## La32RuSb23 (I-4)
GGA-PBEsol results
theoretical energy gap: 0.0 eV

## L12 Pt₃V
optB88-vdW results
theoretical energy gap: 0.0 eV

## ZnAg₂SiTe₄ (I-42m)
HSE06+D3 results
theoretical energy gap: 1.1 eV

## NaBeP (P-6m2)
r2SCAN meta-GGA results
theoretical energy gap: 1.1 eV

## Ir₂FeSc (Fm-3m)
r2SCAN meta-GGA results
theoretical energy gap: 0.0 eV

## TiPb₃O₆ (Cmc2₁)
HSE06 hybrid DFT results
theoretical energy gap: 2.0 eV

## ScHf2N3 (P-3m1)
HSE06 hybrid DFT results
theoretical energy gap: 0.0 eV

## Bi₃InAg₂ (Amm2), +1.5% biaxial strain in the (001) plane
HSE06 hybrid DFT results
theoretical energy gap: 0.0 eV